First-principles data

Compound & Space group & Method & Result \\
\hline
tetragonal CeNa6O5 & I4mm, tetragonal & DFT-r2SCAN & rms displacement at 298 K (Na, c) 0.117 Å; rms displacement at 298 K (Na, perpendicular to c) 0.114 Å; rms displacement at 298 K (Ce, c) 0.088 Å; rms displacement at 298 K (Ce, perpendicular to c) 0.071 Å; rms displacement at 298 K (O, c) 0.111 Å; rms displacement at 298 K (O, perpendicular to c) 0.108 Å \\
tetragonal GaInZnTe4 & I-4, tetragonal & r2SCAN+rVV10 & rms displacement at 298 K (Te, c) 0.116 Å; rms displacement at 298 K (Te, perpendicular to c) 0.117 Å \\